* MgGe2Sb2 (Cmcm): r2SCAN+rVV10 unit cell volume 491.4 Å³, number of formula units Z 4, volume per atom 24.57 Å³